Computed values

| Compound | Space group | Case | Functional | Result |
|---|---|---|---|---|
| CaPdH6 | R-3m, #166 | - | DFT-r2SCAN | lowest ω_opt(Γ) (< 0 if imaginary) 101.3 cm-1 |
| Ca2SeH2 | I4/mmm, #139 | - | MACE-MPA-0 (machine-learned potential) | lowest ω_opt(Γ) (< 0 if imaginary) 110.6 cm-1 |
| KNaYScSe4 | P2/m, #10 | - | PET-OMAD-S (machine-learned potential) | lowest ω_opt(Γ) (< 0 if imaginary) 71.21 cm-1 |
| hexagonal diamond Si | P63/mmc | - | PET-OMAD-S (machine-learned potential) | lowest ω_opt(Γ) (< 0 if imaginary) 84.49 cm-1 |
| Zr2Se | P6_3/mmc, #194 | +1.5% equibiaxial strain in (11-20), other strain components zero | DFT-PBEsol | lowest ω_opt(Γ) (< 0 if imaginary) 76.61 cm-1 |
| Ni5SiAs | P4/mmm, #123 | +0.5% strain applied along the [001] axis | DFT-r2SCAN | lowest ω_opt(Γ) (< 0 if imaginary) 148.1 cm-1 |
| Ba2CuO3 | Immm, #71 | - | DFT-HSE06 | lowest ω_opt(Γ) (< 0 if imaginary) 88.26 cm-1 |
| Ti4Zn | I4/mmm | - | DFT-PBEsol | lowest ω_opt(Γ) (< 0 if imaginary) 111.7 cm-1; basal-plane ρ_e-ph at 300 K 48.62 uOhm cm; phonon-limited electrical resistivity ρ_c at 300 K 92.32 uOhm cm; electron-phonon interaction constant lambda 0.830; average distance an electron travels between collisions at 300 K 2.137 nm |
| ordered Al0.5In0.25Ga0.25 | P4/mmm, #123 | - | DFT-HSE06 | lowest ω_opt(Γ) (< 0 if imaginary) 41.77 cm-1 |
| YScIn2N4 | P-42m, #111 | - | DFT-r2SCAN | lowest ω_opt(Γ) (< 0 if imaginary) 117.8 cm-1; average electronic part of the relative permittivity 6.404; orientationally averaged refractive index in the long-wavelength limit 2.531 |
| LaScZn2 | P4/mmm, #123 | - | DFT-r2SCAN | lowest ω_opt(Γ) (< 0 if imaginary) 88.26 cm-1 |
| Li2LaGaO4 | I-42m, #121 | lattice fixed to that of Li2LaAlO4 | HSEsol | lowest ω_opt(Γ) (< 0 if imaginary) 184.2 cm-1 |